Simulation summary

Crystal, Symmetry, Functional, Remark, Result, experiment
CsCoRuCl6, C2, r²SCAN+U+rVV10, -, critical temperature for antiferromagnetic order 3.1 K; molecular-field ordering temperature 14 K; Weiss temperature -5.1 K; energy width of the spin-wave spectrum 5.3 meV; maximum magnon propagation speed 1.1 km/s, -
perovskite KVF3, Pm-3m, r²SCAN+U, -, critical temperature for antiferromagnetic order 101 K; molecular-field ordering temperature 140 K; Weiss temperature -142 K; energy width of the spin-wave spectrum 24 meV; maximum magnon propagation speed 8.7 km/s, "Néel temperature 120 K (perovskite), Curie-Weiss temperature -220 K (cubic perovskite, magnetic susceptibility)"
tetragonal PdRhTi2, "P4/mmm, #123", r2SCAN, -, critical temperature for antiferromagnetic order 152 K; molecular-field ordering temperature 254 K; Weiss temperature 196 K; energy width of the spin-wave spectrum 487 meV, -
TaVRhIr, I-4m2, r2SCAN, -, critical temperature for antiferromagnetic order 196 K; molecular-field ordering temperature 313 K; Weiss temperature -408 K; energy width of the spin-wave spectrum 134 meV; maximum magnon propagation speed 73 km/s, -
Ca2FeGaO5, Pnma, r2SCAN, -, critical temperature for antiferromagnetic order 460 K; molecular-field ordering temperature 776 K; Weiss temperature -719 K; energy width of the spin-wave spectrum 88 meV; maximum magnon propagation speed 37 km/s; spin-wave velocity along the slowest direction 15 km/s, Ca2FeGaO5 (phase not stated): Néel temperature 315 K
CaFeCoGe2, I-4m2, r2SCAN, -, critical temperature for antiferromagnetic order 465 K; molecular-field ordering temperature 838 K; Weiss temperature -1050 K; energy width of the spin-wave spectrum 385 meV; maximum magnon propagation speed 43 km/s, -
orthorhombic FeCsBP3O11, "Pnma, #62", r²SCAN+U, -, critical temperature for antiferromagnetic order 37 K; molecular-field ordering temperature 57 K; Weiss temperature -61 K; energy width of the spin-wave spectrum 6.1 meV; maximum magnon propagation speed 4.6 km/s; spin-wave velocity along the slowest direction 2.3 km/s, -
monoclinic VLiRb2I6, "C2/m, #12", r²SCAN+U+rVV10, -, critical temperature for antiferromagnetic order 2.2 K; molecular-field ordering temperature 3.4 K; Weiss temperature 0.70 K; energy width of the spin-wave spectrum 1.9 meV; maximum magnon propagation speed 0.57 km/s; spin-wave velocity along the slowest direction 0.10 km/s, -
tetragonal Gd2O2Te (gadolinium oxytelluride), "I4/mmm, #139", r2SCAN, -, critical temperature for antiferromagnetic order 6.8 K; molecular-field ordering temperature 15 K; Weiss temperature -29 K; energy width of the spin-wave spectrum 1.9 meV; maximum magnon propagation speed 0.77 km/s, -
tetragonal CoSr3ON2, "P4/mmm, #123", r2SCAN, -, critical temperature for antiferromagnetic order 48 K; molecular-field ordering temperature 78 K; Weiss temperature -15 K; energy width of the spin-wave spectrum 19 meV; maximum magnon propagation speed 6.9 km/s; spin-wave velocity along the slowest direction 3.9 km/s, -
monoclinic PdAg2F8, "C2/m, #12", r2SCAN, -, critical temperature for antiferromagnetic order 21 K; molecular-field ordering temperature 90 K; Weiss temperature -94 K; energy width of the spin-wave spectrum 50 meV; maximum magnon propagation speed 19 km/s; spin-wave velocity along the slowest direction 3.1 km/s, -
SrCa2F7, C2/m, r2SCAN, -, critical temperature for antiferromagnetic order 0.78 K; molecular-field ordering temperature 1.8 K; Weiss temperature -1.7 K; energy width of the spin-wave spectrum 0.99 meV; maximum magnon propagation speed 0.51 km/s, -
CrPSe2S2, C2/m, r²SCAN+rVV10, -, critical temperature for antiferromagnetic order 45 K; molecular-field ordering temperature 118 K; Weiss temperature 118 K; energy width of the spin-wave spectrum 44 meV, -
tetragonal WK2Br2Cl4, "I4/m, #87", r²SCAN+U+rVV10, -, critical temperature for antiferromagnetic order 10 K; molecular-field ordering temperature 14 K; Weiss temperature -17 K; energy width of the spin-wave spectrum 4.0 meV; maximum magnon propagation speed 3.3 km/s; spin-wave velocity along the slowest direction 1.8 km/s, -
tetragonal AlMoCo2, "P4/mmm, #123", r2SCAN, "The state that began with all its spins parallel has lost its moments, and lies 69 meV per spin above this order in r2SCAN, which is far less than parallel spins do in the model. So its spins don't follow the model, and none of these values can be relied on", critical temperature for antiferromagnetic order 422 K; molecular-field ordering temperature 635 K; Weiss temperature -791 K; energy width of the spin-wave spectrum 401 meV; maximum magnon propagation speed 98 km/s; spin-wave velocity along the slowest direction 66 km/s, -
rhombohedral Mn3NiO8, "R-3m, #166", r²SCAN+U, -, critical temperature for antiferromagnetic order 29 K; molecular-field ordering temperature 63 K; Weiss temperature 43 K; energy width of the spin-wave spectrum 22 meV; maximum magnon propagation speed 1.2 km/s; spin-wave velocity along the slowest direction 0.56 km/s, -
monoclinic CoNiLa3SrO8, "Pm, #6", r²SCAN+U, -, critical temperature for antiferromagnetic order 90 K; molecular-field ordering temperature 319 K; Weiss temperature 316 K; energy width of the spin-wave spectrum 201 meV, -
rhombohedral Mn3RbCs2Cl9, "R-3m, #166", r²SCAN+U+rVV10, -, critical temperature for antiferromagnetic order 63 K; molecular-field ordering temperature 121 K; Weiss temperature -130 K; energy width of the spin-wave spectrum 13 meV; maximum magnon propagation speed 5.3 km/s; spin-wave velocity along the slowest direction 3.4 km/s, -
tetragonal Ag5SrF8, "I-4m2, #119", r2SCAN, -, critical temperature for antiferromagnetic order 43 K; molecular-field ordering temperature 66 K; Weiss temperature -38 K; energy width of the spin-wave spectrum 38 meV; maximum magnon propagation speed 24 km/s; spin-wave velocity along the slowest direction 11 km/s, -
monoclinic Cu6La2CaBa3O13, "Cm, #8", r2SCAN, -, critical temperature for antiferromagnetic order 196 K; molecular-field ordering temperature 353 K; Weiss temperature -303 K; energy width of the spin-wave spectrum 420 meV; maximum magnon propagation speed 110 km/s; spin-wave velocity along the slowest direction 23 km/s, -
monoclinic TaRb2Cl4F2, "C2/m, #12", r²SCAN+rVV10, -, critical temperature for antiferromagnetic order 8.6 K; molecular-field ordering temperature 21 K; Weiss temperature -21 K; energy width of the spin-wave spectrum 11 meV; maximum magnon propagation speed 8.2 km/s, -
tetragonal InCrTi2, "P4/mmm, #123", r2SCAN, -, critical temperature for antiferromagnetic order 536 K; molecular-field ordering temperature 702 K; Weiss temperature 557 K; energy width of the spin-wave spectrum 444 meV, -
orthorhombic CrTiGe, "Pnma, #62", r2SCAN, -, critical temperature for antiferromagnetic order 1410 K; molecular-field ordering temperature 2060 K; Weiss temperature -1550 K; energy width of the spin-wave spectrum 527 meV; maximum magnon propagation speed 170 km/s; spin-wave velocity along the slowest direction 140 km/s, -
triclinic V3Pb2O9, "P1, #1", r²SCAN+U, -, critical temperature for antiferromagnetic order 3.7 K; molecular-field ordering temperature 6.8 K; Weiss temperature -0.28 K; energy width of the spin-wave spectrum 5.2 meV; maximum magnon propagation speed 1.8 km/s; spin-wave velocity along the slowest direction 0.37 km/s, -